DFT results

r2SCAN+rVV10 predicts that CaSn2Te3 (Immm) has a NN Ca–Te separation of 3.17 angstrom and a NN Sn–Te separation of 3.17 angstrom.
hybrid DFT (HSE06) predicts that CuGePSe (Pca21) has a calculated bandgap of 1.03 eV.
DFT (r2SCAN) gives weberite Naples yellow (Ima2, orthorhombic) a n_a of 2.217, a refractive index for light polarized along the b axis of 2.244 and an index of refraction for c-polarized light of 2.227.
DFT (r2SCAN) predicts that Hf4TiZn (P4/mmm, tetragonal) has an electronic density of states N(E_F) with SO coupling of 0.87 per eV per atom and a cohesive energy with SOC of 5.09 eV per atom.
r2SCAN+U gives Cs2MnP2O7 (Pnma) a cesium phonon band centre of 61 cm^-1, a manganese phonon band centre of 197 cm^-1, a phosphorus phonon band centre of 632 cm^-1 and an oxygen phonon band centre of 488 cm^-1.
hybrid DFT (HSE06) predicts that SrNiSi2O6 (C2/c, monoclinic) has a highest Ni on-site moment magnitude within atom-centered spheres of 1.74 μ_B.
DFT (r2SCAN) predicts that SrGe(BO3)2 (R-3, rhombohedral) has a formation energy from the elements of -2.59 eV per atom.
r2SCAN+rVV10 gives Cs3Pa2Se5F2 (I4/mmm, tetragonal) a per-atom electron population of the occupied Se(4p) states of 4.6, a DOS-weighted average of E − E_F over occupied Se 4p states of -2.69 eV, a per-atom electron population of the occupied F(2p) states of 5.5 and a DOS-weighted average of E − E_F over occupied F 2p states of -6.70 eV.
r2SCAN+rVV10 and r2SCAN gives BaSnF4 (P4/nmm) a Raman shift of the strongest line of 50 cm^-1, an area fraction of the most intense Raman line in per cent of 23, a scattering efficiency of the strongest Raman line of 67 ×10⁻⁹ per cm per sr, a total Raman efficiency S_tot of 290 ×10⁻⁹ per cm per sr and an average electronic permittivity ε_el of 3.10.
hybrid DFT (HSE06) predicts that electrons trapped by the film itself in amorphous O-Ti (33.3 at.% Ti, balance O) (averaged over sites) (remark: this method failed its lab check; a learned potential made the glass) has an effective correlation energy U_eff at q = -1 of 0.70 eV.
r2SCAN shifted to the HSE06 gap predicts that HgGaAlS4 (I-4, tetragonal) has a direct absorption edge (α = 1 μm⁻¹) of 3.06 eV, a calculated optical absorption onset relative to E_g of 0.06 eV, a direct absorption edge (α = 10 μm⁻¹) of 3.80 eV, an optical absorption coefficient for vertical transitions at a wavelength of 589 nm of 0.00 per μm and an ideal solar cell efficiency η (thickness L = 0.5 μm, direct absorption) of 3.9 %.
DFT (r2SCAN) predicts that CuAuSn (I4/mmm, tetragonal) has a formation energy from the elements of -0.06 eV per atom.